Calculated properties

We ran r2SCAN on Be2PtS3 (P-4m2) and found that its unit cell volume (Z = 8) is 760.3 Å³ and its volume per atom is 15.84 Å³.